Computed values

With DFT (r2SCAN), we obtain for Li2TiSiO5 (P4/nmm) a number of electrons in occupied 3d states per Ti atom of 2.0, a barycentre of the filled part of the Ti 3d band referenced to the valence band edge Ev of -2.99 eV, a number of electrons in occupied 3p states per Si atom of 0.9, a barycentre of the filled part of the Si 3p band referenced to the valence band edge Ev of -4.26 eV, a number of electrons in occupied 2p states per O atom of 5.1 and a barycentre of the filled part of the O 2p band referenced to the valence band edge Ev of -2.47 eV.

With r2SCAN+rVV10, we obtain for RhIrBi6 (#2) a number of electrons in occupied 4d states per Rh atom of 8.5, an occupied Rh 4d band center relative to the Fermi level of -2.42 eV, a number of electrons in occupied 5d states per Ir atom of 8.2, an occupied Ir 5d band center relative to the Fermi level of -2.63 eV, a number of electrons in occupied 6s states per Bi atom of 1.8 and an occupied Bi 6s band center relative to the Fermi level of -11.01 eV.

With r2SCAN+rVV10, we obtain for C24H16F4N2O4 (#2) a number of electrons in occupied 2p states per C atom of 2.7, a barycentre of the filled part of the C 2p band referenced to the valence band edge Ev of -4.72 eV, a number of electrons in occupied 1s states per H atom of 0.7, a barycentre of the filled part of the H 1s band referenced to the valence band edge Ev of -5.65 eV, a number of electrons in occupied 2p states per O atom of 4.7 and a barycentre of the filled part of the O 2p band referenced to the valence band edge Ev of -3.03 eV.

With DFT (r2SCAN), we obtain for La2CoRu (#11) a number of electrons in occupied 4d states per Ru atom of 7.4 and an occupied Ru 4d band center relative to the Fermi level of -2.08 eV.

Calculations on C4H9ClN2 (C2/c) with r2SCAN+rVV10 yield a number of electrons in occupied 3p states per Cl atom of 5.7 and a barycentre of the filled part of the Cl 3p band referenced to the valence band edge Ev of -0.48 eV.

Calculations on SrZn2Al (#62) with DFT (r2SCAN) yield a number of electrons in occupied 3d states per Zn atom of 10, an occupied Zn 3d band center relative to the Fermi level of -7.55 eV, a number of electrons in occupied 3p states per Al atom of 3.1 and an occupied Al 3p band center relative to the Fermi level of -2.48 eV.

Calculations on V4ZnGaC2 (P-6m2) with DFT (r2SCAN) yield a number of electrons in occupied 3d states per V atom of 3.9, an occupied V 3d band center relative to the Fermi level of -2.57 eV, a number of electrons in occupied 3d states per Zn atom of 9.9, an occupied Zn 3d band center relative to the Fermi level of -7.00 eV, a number of electrons in occupied 4s states per Ga atom of 1.2 and an occupied Ga 4s band center relative to the Fermi level of -6.66 eV.

Calculations on Zr4Nb2Al3C3 (#15) with DFT (r2SCAN) yield a number of electrons in occupied 2p states per C atom of 3.2 and an occupied C 2p band center relative to the Fermi level of -3.59 eV.

With r2SCAN+U, we obtain for Y4CoCr3O12 (#2) a number of electrons in occupied 4d states per Y atom of 1.2, a barycentre of the filled part of the Y 4d band referenced to the valence band edge Ev of -3.80 eV, a number of electrons in occupied 3d states per Co atom of 7.1, a barycentre of the filled part of the Co 3d band referenced to the valence band edge Ev of -3.22 eV, a number of electrons in occupied 3d states per Cr atom of 4.1 and a barycentre of the filled part of the Cr 3d band referenced to the valence band edge Ev of -2.34 eV.

Calculations on Rb3K2OsO6 (C2/m) with DFT (r2SCAN) yield a number of electrons in occupied 2p states per O atom of 5.0 and a barycentre of the filled part of the O 2p band referenced to the valence band edge Ev of -3.24 eV.

Calculations on Na3AmV2O8 (#14) with DFT (r2SCAN) yield a number of electrons in occupied 6d states per Am atom of 1.2, a barycentre of the filled part of the Am 6d band referenced to the valence band edge Ev of -4.68 eV, a number of electrons in occupied 5f states per Am atom of 6.2, a barycentre of the filled part of the Am 5f band referenced to the valence band edge Ev of -0.60 eV, a number of electrons in occupied 3d states per V atom of 3.0 and a barycentre of the filled part of the V 3d band referenced to the valence band edge Ev of -4.93 eV.

Calculations on Sc2Mo (#12) with DFT (r2SCAN) yield a number of electrons in occupied 3d states per Sc atom of 1.8, an occupied Sc 3d band center relative to the Fermi level of -1.20 eV, a number of electrons in occupied 4d states per Mo atom of 5.5 and an occupied Mo 4d band center relative to the Fermi level of -1.99 eV.

With DFT (r2SCAN), we obtain for MgW4Ir5 (#123) a number of electrons in occupied 5d states per W atom of 4.9, an occupied W 5d band center relative to the Fermi level of -3.29 eV, a number of electrons in occupied 5d states per Ir atom of 7.9 and an occupied Ir 5d band center relative to the Fermi level of -3.46 eV.

Calculations on Cs6Si2OS6 (#14) with r2SCAN+rVV10 yield a number of electrons in occupied 5p states per Cs atom of 6.0, a barycentre of the filled part of the Cs 5p band referenced to the valence band edge Ev of -7.78 eV, a number of electrons in occupied 3p states per Si atom of 1.9, a barycentre of the filled part of the Si 3p band referenced to the valence band edge Ev of -6.07 eV, a number of electrons in occupied 2p states per O atom of 5.1 and a barycentre of the filled part of the O 2p band referenced to the valence band edge Ev of -4.35 eV.

Calculations on MgSn3Br2Cl6 (#12) with r2SCAN+rVV10 yield a number of electrons in occupied 5s states per Sn atom of 2.0, a barycentre of the filled part of the Sn 5s band referenced to the valence band edge Ev of -4.98 eV, a number of electrons in occupied 5p states per Sn atom of 1.3, a number of electrons in occupied 4p states per Br atom of 5.3, a barycentre of the filled part of the Br 4p band referenced to the valence band edge Ev of -2.55 eV and a number of electrons in occupied 3p states per Cl atom of 5.5.

Calculations on C6H18N8O6S2 (#2) with r2SCAN+rVV10 yield a number of electrons in occupied 2p states per N atom of 3.8, a barycentre of the filled part of the N 2p band referenced to the valence band edge Ev of -5.63 eV, a number of electrons in occupied 3p states per S atom of 4.4 and a barycentre of the filled part of the S 3p band referenced to the valence band edge Ev of -1.02 eV.

With DFT (r2SCAN), we obtain for La3RhO7 (#63) a number of electrons in occupied 2p states per O atom of 4.7 and a barycentre of the filled part of the O 2p band referenced to the valence band edge Ev of -2.42 eV.

With DFT (r2SCAN), we obtain for Bi2CdO6 (P321) a number of electrons in occupied 2p states per O atom of 5.0 and a barycentre of the filled part of the O 2p band referenced to the valence band edge Ev of -1.80 eV.

With DFT (r2SCAN), we obtain for V2Pd8Cu (#12) a number of electrons in occupied 3d states per V atom of 3.7, an occupied V 3d band center relative to the Fermi level of -2.13 eV, a number of electrons in occupied 4d states per Pd atom of 9.3, an occupied Pd 4d band center relative to the Fermi level of -3.06 eV, a number of electrons in occupied 3d states per Cu atom of 9.8 and an occupied Cu 3d band center relative to the Fermi level of -2.19 eV.

With r2SCAN+rVV10, we obtain for Bi2Ge3Te6 (#160) a number of electrons in occupied 6s states per Bi atom of 2.0, an occupied Bi 6s band center relative to the Fermi level of -11.83 eV, a number of electrons in occupied 6p states per Bi atom of 2.7, a number of electrons in occupied 4s states per Ge atom of 1.8, an occupied Ge 4s band center relative to the Fermi level of -7.89 eV and a number of electrons in occupied 4p states per Ge atom of 2.3.

Calculations on Y2Rh5InGe2 (#127) with DFT (r2SCAN) yield a number of electrons in occupied 4d states per Y atom of 2.0, an occupied Y 4d band center relative to the Fermi level of -3.19 eV, a number of electrons in occupied 4d states per Rh atom of 8.4, an occupied Rh 4d band center relative to the Fermi level of -2.83 eV, a number of electrons in occupied 5s states per In atom of 1.1 and an occupied In 5s band center relative to the Fermi level of -6.45 eV.

Calculations on Ca2Mg3Cu (#194) with DFT (r2SCAN) yield a number of electrons in occupied 3d states per Cu atom of 9.9 and an occupied Cu 3d band center relative to the Fermi level of -2.67 eV.

With DFT (r2SCAN), we obtain for B1 ErAs a number of electrons in occupied 5d states per Er atom of 2.0, a number of electrons in occupied 4s states per As atom of 1.5, an occupied As 4s band center relative to the Fermi level of -10.48 eV, a number of electrons in occupied 4p states per As atom of 4.0 and an occupied As 4p band center relative to the Fermi level of -2.39 eV.

Calculations on BaCu9Ge4 (#140) with DFT (r2SCAN) yield a number of electrons in occupied 4p states per Ge atom of 3.4 and an occupied Ge 4p band center relative to the Fermi level of -3.77 eV.

With DFT (r2SCAN), we obtain for ScCo2Ge4 (#62) a number of electrons in occupied 3d states per Sc atom of 2.0, an occupied Sc 3d band center relative to the Fermi level of -2.75 eV, a number of electrons in occupied 3d states per Co atom of 8.0, an occupied Co 3d band center relative to the Fermi level of -1.97 eV, a number of electrons in occupied 4s states per Ge atom of 1.4 and an occupied Ge 4s band center relative to the Fermi level of -9.13 eV.

Calculations on SmCuSn (#186) with DFT (r2SCAN) yield a number of electrons in occupied 5d states per Sm atom of 2.3, an occupied Sm 5d band center relative to the Fermi level of -2.52 eV, a number of electrons in occupied 3d states per Cu atom of 9.7, an occupied Cu 3d band center relative to the Fermi level of -3.29 eV, a number of electrons in occupied 5s states per Sn atom of 1.4 and an occupied Sn 5s band center relative to the Fermi level of -7.86 eV.

Calculations on Zr2Zn3In3 (#47) with DFT (r2SCAN) yield a number of electrons in occupied 5p states per In atom of 2.5 and an occupied In 5p band center relative to the Fermi level of -3.38 eV.

With r2SCAN+rVV10, we obtain for CsHgPuSe3 (Cmcm) a number of electrons in occupied 5p states per Cs atom of 6.0, a barycentre of the filled part of the Cs 5p band referenced to the valence band edge Ev of -8.97 eV, a number of electrons in occupied 5d states per Hg atom of 9.9, a barycentre of the filled part of the Hg 5d band referenced to the valence band edge Ev of -7.60 eV, a number of electrons in occupied 6d states per Pu atom of 2.1 and a number of electrons in occupied 5f states per Pu atom of 5.4.

Calculations on WPt6Cu5 (#65) with DFT (r2SCAN) yield a number of electrons in occupied 5d states per W atom of 4.8, an occupied W 5d band center relative to the Fermi level of -4.31 eV, a number of electrons in occupied 5d states per Pt atom of 9.0, an occupied Pt 5d band center relative to the Fermi level of -3.73 eV, a number of electrons in occupied 3d states per Cu atom of 9.7 and an occupied Cu 3d band center relative to the Fermi level of -2.65 eV.

With r2SCAN+rVV10, we obtain for Ba4N2IBr (#166) a number of electrons in occupied 5p states per Ba atom of 6.0, a barycentre of the filled part of the Ba 5p band referenced to the valence band edge Ev of -12.67 eV, a number of electrons in occupied 2p states per N atom of 4.8, a barycentre of the filled part of the N 2p band referenced to the valence band edge Ev of -0.51 eV, a number of electrons in occupied 5p states per I atom of 5.7 and a barycentre of the filled part of the I 5p band referenced to the valence band edge Ev of -3.35 eV.

With DFT (r2SCAN), we obtain for YSc2RhGa3Ge2 (#38) a number of electrons in occupied 4s states per Ga atom of 1.0, an occupied Ga 4s band center relative to the Fermi level of -7.38 eV, a number of electrons in occupied 4p states per Ga atom of 2.2, an occupied Ga 4p band center relative to the Fermi level of -3.95 eV, a number of electrons in occupied 4s states per Ge atom of 1.3 and an occupied Ge 4s band center relative to the Fermi level of -9.39 eV.

With DFT (r2SCAN), we obtain for Au4Ga2Sn5 (C2/m) a number of electrons in occupied 5s states per Sn atom of 1.7, an occupied Sn 5s band center relative to the Fermi level of -6.77 eV, a number of electrons in occupied 5p states per Sn atom of 2.4 and an occupied Sn 5p band center relative to the Fermi level of -3.38 eV.